praseodymium zinc phosphide (PrZn3P3) (#194) | self-consistent phonons (a learned potential corrected by r2SCAN, on DFT's structure as the potential relaxed it when warm) | temperature from which it is stable by SCPH in a potential corrected to r2SCAN: 0.0 K | anharmonicity σ, without zero-point motion, at 600 K by SCPH in a potential corrected to r2SCAN: 0.35 | static frequency of the softest mode that doubles the cell at 600 K by SCPH in a potential corrected to r2SCAN: 54 cm⁻¹ | static frequency of the lowest optical mode at Γ at 600 K by SCPH in a potential corrected to r2SCAN: 13 cm⁻¹ | lowest static frequency in the superlattice at 600 K by SCPH in a potential corrected to r2SCAN: 13 cm⁻¹ | vibrational entropy at 600 K by SCPH in a potential corrected to r2SCAN: 343.7 J/(mol K)